compound	symmetry	functional	remark	result
MgInAl2As3Se	Pmm2	HSE06	-	magnetic moment 0.00 μB per formula unit
cubic CuZrF6	Fm-3m	HSE06+D3(BJ)	-	magnetic moment 1.00 μB per formula unit
C2CrNb	R-3m, No. 166	revPBE	other calculations of this phase find no net moment	total moment μ_tot 1.72 μB per formula unit
sodium tantalate	R3c, No. 161	r2SCAN+rVV10	-	magnetic moment 0.00 μB/formula unit